First-principles data

formula & space group & functional & cell volume V (hexagonal axes) [Å³] & number of formula units Z \\
\hline
CdZn$_{3}$S$_{2}$Te$_{2}$ & No. 160 & PBEsol & 593.8 & 3 \\